First-principles data

Q: What does r2SCAN meta-GGA give for tetragonal WPd2Au [P4/mmm]?
A: The B0 is 203 GPa.

Q: What does r2SCAN meta-GGA give for monoclinic Pt16BiSb [C2/m]?
A: The B0 is 232 GPa.

Task: estimate the r2SCAN meta-GGA result for monoclinic MgPd3Au [C2/c].
Answer: B0 147 GPa

Task: estimate the r2SCAN+rVV10 result for orthorhombic GaO [Pbca].
Answer: B0 78 GPa